Computed values

Crystal  Symmetry  Theory  Result
BiSb3Te6  R-3m  r2SCAN+rVV10  average self-force constant of Bi 73 N/m; average self-force constant of Sb 65 N/m; average self-force constant of Te 65 N/m
SrGeN2  C2/c  DFT (r2SCAN)  average self-force constant of Sr 112 N/m; average self-force constant of Ge 417 N/m; average self-force constant of N 241 N/m
TiNi2O4  Fd-3m, cubic  r2SCAN+U  average self-force constant of Ni 205 N/m; average self-force constant of Ti 493 N/m; average self-force constant of O 209 N/m
MoVAlO6  P42nm, tetragonal  r2SCAN+U  average self-force constant of Al 267 N/m; average self-force constant of V 316 N/m; average self-force constant of Mo 455 N/m; average self-force constant of O 238 N/m
monoclinic NaSbS2  C2/c, monoclinic  DFT (r2SCAN)  average self-force constant of Na 28 N/m; average self-force constant of Sb 141 N/m; average self-force constant of S 91 N/m
SrGeTeO6  P312, trigonal  DFT (r2SCAN)  average self-force constant of Sr 103 N/m; average self-force constant of Ge 435 N/m; average self-force constant of Te 781 N/m; average self-force constant of O 253 N/m
U4Re7Si6  Im-3m  DFT (r2SCAN)  average self-force constant of U 197 N/m; average self-force constant of Re 257 N/m; average self-force constant of Si 187 N/m
double perovskite IrLa2NaO6  -  DFT (r2SCAN)  average self-force constant of Na 97 N/m; average self-force constant of La 159 N/m; average self-force constant of Ir 665 N/m; average self-force constant of O 171 N/m
C15b Ni4MgCa  -  DFT (r2SCAN)  average self-force constant of Ca 120 N/m; average self-force constant of Mg 72 N/m; average self-force constant of Ni 112 N/m
A15 Nb3Si  Pm-3n, cubic  DFT (r2SCAN)  average self-force constant of Nb 129 N/m; average self-force constant of Si 111 N/m
Zr2Co  I4/mcm  DFT (r2SCAN)  average self-force constant of Zr 111 N/m; average self-force constant of Co 92 N/m
kanonaite (AlMnSiO5)  -  r2SCAN+U  average self-force constant of Mn 375 N/m; average self-force constant of Al 351 N/m; average self-force constant of Si 718 N/m; average self-force constant of O 322 N/m
SnMgSr  Pnma, orthorhombic  DFT (r2SCAN)  average self-force constant of Sr 56 N/m; average self-force constant of Mg 57 N/m; average self-force constant of Sn 75 N/m
AgAsO2  C2  DFT (r2SCAN)  average self-force constant of Ag 66 N/m; average self-force constant of As 434 N/m; average self-force constant of O 215 N/m
InTmBa2Se5  Cmc21, orthorhombic  r2SCAN+rVV10  average self-force constant of Ba 70 N/m; average self-force constant of Tm 117 N/m; average self-force constant of In 141 N/m; average self-force constant of Se 92 N/m
AuY3S6  P-1, triclinic  DFT (r2SCAN)  average self-force constant of Y 121 N/m; average self-force constant of Au 225 N/m; average self-force constant of S 121 N/m